Simulation summary

DFT-r2SCAN gives the Al6Co5(100) surface [Immm, No. 71] (top layer Al6Co5, then Al6Co5) a surface energy γ of 2.18 J/m^2.
r2SCAN+SOC gives Sn2BaRb2Te4 [C2/m, No. 12] (remark: doubtful) a directional harmonic mean hole mass ⟨1/mh*⟩⁻¹ of 0.843 mₑ.
DFT-r2SCAN gives SmIr3B2 [P6/mmm] an interband imaginary permittivity ε″ at 0.5 eV of 44, an interband imaginary permittivity ε″ at 0.75 eV of 42, an interband imaginary permittivity ε″ at 1 eV of 24, an interband imaginary permittivity ε″ at 1.25 eV of 18, an interband imaginary permittivity ε″ at 1.5 eV of 21 and an interband imaginary permittivity ε″ at 2 eV of 22.
DFT-r2SCAN gives Ga4ZnPd3Ca2 [P-4m2, No. 115] a calcium 3d density of states at the Fermi energy per eV per calcium atom of 0.42, a palladium 4d density of states at the Fermi energy per eV per palladium atom of 0.24, a zinc 3d density of states at the Fermi energy per eV per zinc atom of 0.014, a gallium 4s density of states at the Fermi energy per eV per gallium atom of 0.065 and a gallium 4p density of states at the Fermi energy per eV per gallium atom of 0.59.
r2SCAN with HSE06 band edges gives F on O's site in Sm2O2(CN2) [P-3m1] (in the growth that favours it most) a formation energy (charge +1, Fermi level at VBM) of -2.76 eV.
DFT-r2SCAN gives Zr3ScY2N6 [C2/m, No. 12] an average volume of yttrium atoms by Bader partitioning of 12.5 Å³, an average volume of scandium atoms by Bader partitioning of 9.5 Å³, an average volume of zirconium atoms by Bader partitioning of 11.5 Å³ and an average volume of nitrogen atoms by Bader partitioning of 13.9 Å³.
DFT-r2SCAN predicts that a-Hf-Sc-Al-O-N (cation ratio Hf:Sc:Al = 60:30:10, N/(N+O) = 0.31) (remark: a learned potential made the glass) has a zero-frequency dielectric constant of 20.836.
r2SCAN+rVV10 predicts that Al2Te2BrCl [Cm, No. 8] has a theoretical direct band gap with SOC of 2.62 eV.
r2SCAN+rVV10 predicts that Bi2Ca2Se5 [P-3m1, No. 164] has a lattice thermal conductivity κa at 300 K from r2SCAN BTE calculations of 3.18 W/mK, a lattice contribution to the thermal conductivity along b at 300 K (Boltzmann transport, r2SCAN meta-GGA) of 3.18 W/mK, a r2SCAN BTE lattice thermal conductivity along c at 300 K of 0.79 W/mK, a phonon MFP at 50% of cumulative κL at 300 K from the Boltzmann transport equation with r2SCAN of 22.3 nm, an average lattice thermal conductivity κL at 300 K without isotope scattering (Boltzmann transport equation, r2SCAN) of 2.41 W/mK and a four-phonon contribution to the total scattering rate of heat-carrying phonons at 300 K (BTE, r2SCAN) of 7.0 %.
DFT-r2SCAN gives GdBi2O4I [P4/mmm] a conduction-band effective mass parallel to the ab plane of 0.19 mₑ and a me* along c of 0.52 mₑ.
r2SCAN+rVV10 predicts that Rb2K2HgAs2 [R-3m] has an average electron effective mass of 0.29 mₑ.
DFT-r2SCAN gives Zn4P6N12Te [I-43m] a 3d orbital population per Zn atom (occupied states) of 10, an occupied Zn 3d band center relative to the valence band maximum of -5.10 eV, a 3p orbital population per P atom (occupied states) of 1.4, an occupied P 3p band center relative to the valence band maximum of -6.84 eV, a 2p orbital population per N atom (occupied states) of 4.5 and an occupied N 2p band center relative to the valence band maximum of -3.67 eV.
DFT-HSE06 predicts that PbS3 [Aea2, No. 41] has a theoretical band gap Eg of 1.81 eV.
DFT-r2SCAN predicts that BiNaK2 [P63/mmc, No. 194] (under biaxial strain of -2% in the (0001) plane) (remark: without LO-TO splitting) has an ω_max(Γ) of 160 cm⁻¹.
r2SCAN+U gives PuNaKBr6 [P-31c, No. 163] an energy above the ground-state hull of 10 meV/atom and a volumetric mass density of 3.91 g/cm^3.
DFT-r2SCAN gives TiTa5Mn4 [P4/mmm] a density of states at the Fermi level with spin-orbit coupling of 0.40 per eV per atom and an E_coh (SOC) of 5.61 eV atom⁻¹.
DFT-r2SCAN gives AlFeLa3S7 [P63, No. 173] a 5d orbital population per La atom (occupied states) of 1.7, a 4f orbital population per La atom (occupied states) of 0.2, an occupied La 4f band center relative to the valence band maximum of -2.36 eV, a 3d orbital population per Fe atom (occupied states) of 6.4, an occupied Fe 3d band center relative to the valence band maximum of -3.24 eV and a 3p orbital population per Al atom (occupied states) of 1.6.
DFT-r2SCAN predicts that SnGa2Au2La [P-3m1, No. 164] has a 5p orbital population per Sn atom (occupied states) of 2.6 and an occupied Sn 5p band centre relative to EF of -3.62 eV.
r2SCAN with HSE06 band edges gives the H self-interstitial (H_{i}) in B1 KH (remark: further charges may be stable) a transition level ε(+1/-1) measured from the VBM of 3.03 eV and a transition level ε(+1/-1) measured down from the CBM of 1.46 eV.
DFT-r2SCAN predicts that PdTaZr2 [P4/mmm, No. 123] has an ε1 at 633 nm of -7.3 and an ε2 at 633 nm of 23.
r2SCAN+rVV10 shifted to the HSE06 gap gives AmKRb2Cl6 [R-3m, No. 166] a direct absorption onset at α = 1 μm⁻¹ of 4.96 eV, a theoretical onset energy in excess of the band gap Eg of 1.89 eV, a direct absorption onset at α = 10 μm⁻¹ of 6.71 eV, a direct absorption coefficient at 589 nm of 0.00 per μm and a photovoltaic efficiency limit of a 0.5 μm film from direct optical transitions of 0.5 %.
DFT-PBEsol predicts that HgBa2O3 [R-3m, No. 166] has a static dielectric constant κ of 17.9.
DFT-r2SCAN gives SnPbHg2Cs4 [Amm2, No. 38] a theoretical band gap Eg of 0.57 eV.
DFT-r2SCAN predicts that GaNiAs [F-43m, No. 216] has a formation energy from the elements of -0.27 eV atom⁻¹.